Q: What does r²SCAN give for Ni3 Si4 Ti2 (Cmce)?
A: The convex hull distance ΔE_hull is 0.0 meV atom⁻¹, the E_coh is 5.37 eV atom⁻¹, the density of states at the Fermi energy is 0.42 per eV per atom, the unrenormalised electronic heat capacity coefficient is 8.82 mJ/(mol K²) and the ρ is 5.71 g/cm^3.